First-principles data

compound  method  remark  frozen-ion A/C of the interface [m²/F]  ΔEOT in the optical (ion-clamped) limit [Å]
Pnma LaScO3(001) on Fm-3m Ag(110)  r2SCAN+rVV10  an idealized interface; this method failed its lab check  2.2  0.8